Computed values

With DFT-r2SCAN, we obtain for CuLuAs₂(100) (space group P4/nmm) (9.5 Å film) an E_vac − E_F of 4.53 eV.
With DFT-r2SCAN, we obtain for the (120) surface of Ti5Se4 (space group I4/m) an E_vac − E_F of 3.62 eV.
Calculations on NiTa₈(110) (space group I4/mmm) (6.7 Å film) with optPBE-vdW yield an E_vac − E_F of 4.94 eV.
Calculations on Cr₄TaHf(110) (space group F-43m) (terminated by 2 Cr over HfTaCr₂) with DFT-r2SCAN yield an E_vac − E_F of 4.04 eV.
With DFT-r2SCAN, we obtain for Fe₆ScGe₆(10-11) (space group P6/mmm) (terminated by half a plane of Sc over Ge) an E_vac − E_F of 3.95 eV.
With DFT-r2SCAN, we obtain for Pt₃La₂Ge(111) (space group Pmm2) (terminated by PtGe over 2 La) an E_vac − E_F of 3.44 eV.
With DFT-r2SCAN, we obtain for ε-SnCu₃(021) (space group Pmmn) an E_vac − E_F of 4.46 eV.
With DFT-r2SCAN, we obtain for L12 InNi₃(311) (4.4 Å film) (remark: doubtful) an E_vac − E_F of 4.50 eV.
Calculations on ZnNiLa(10-10) (space group P-62m) (terminated by La over Ni) with DFT-r2SCAN yield an E_vac − E_F of 2.63 eV.
With DFT-r2SCAN, we obtain for Pd₃As(101) (space group I-4) (terminated by As over Pd) an E_vac − E_F of 4.85 eV.
With DFT-r2SCAN, we obtain for the (100) surface of Co5Al4Si (space group P4/mmm) (ending in Al4Si over 5 Co) an E_vac − E_F of 3.91 eV.
With DFT-HSE06, we obtain for a (010) film of Ag₃Pt (about 8 Å thick ({110} on the underlying cubic axes), with Cd for the outermost Ag) an E_vac − E_F of 3.82 eV.
With DFT-r2SCAN, we obtain for Ga₂MgSc₂(100) (space group P4/mbm) (terminated by Ga over Sc) an E_vac − E_F of 3.90 eV.
Calculations on BiTi₃(130) (space group Cmcm) with DFT-r2SCAN yield an E_vac − E_F of 3.63 eV.
With DFT-HSE06, we obtain for the (11-20) surface of Sr3Ni3Ga4 (space group R3m) (15.4 Å film) an E_vac − E_F of 2.92 eV.
Calculations on rock-salt americium antimonide(111) (terminated by half a plane of Am over Sb) with r2SCAN+rVV10 yield an E_vac − E_F of 2.52 eV.
With BEEF-vdW, we obtain for Sn₃ScMg₂(010) (space group Cmmm) (21.4 Å film) an E_vac − E_F of 4.02 eV.
Calculations on Cu₂Ni₃(10-11) (space group R-3m) (8.5 Å film) with optB88-vdW yield an E_vac − E_F of 4.74 eV.
With DFT-r2SCAN, we obtain for AlMnCr(110) (space group I4mm) (terminated by AlMnCr over AlMnCr) an E_vac − E_F of 4.56 eV.
Calculations on the (111) surface of Co2CrAl (space group Fm-3m) (ending in Cr over Co) with DFT-r2SCAN yield an E_vac − E_F of 3.80 eV.
With DFT-r2SCAN, we obtain for In₅S₇(010) (space group C2/m) (terminated by In₅S₇ over In₅S₇) an E_vac − E_F of 5.32 eV.
Calculations on InZr₄SiC₂(11-20) (space group P-6m2) (8.3 Å film) with DFT-r2SCAN yield an E_vac − E_F of 2.90 eV.
Calculations on a (001) film of IrSbAs (about 9 Å thick (on the ordered crystal's own axes), with Bi for the outermost As) with HSE12 (remark: doubtful: this k-mesh is coarse for a metal) yield an E_vac − E_F of 4.63 eV.
With DFT-HSE06, we obtain for a (11-20) film of BaAuGe (about 9 Å thick (on the ordered crystal's own axes), with La for the outermost Ba) an E_vac − E_F of 3.73 eV.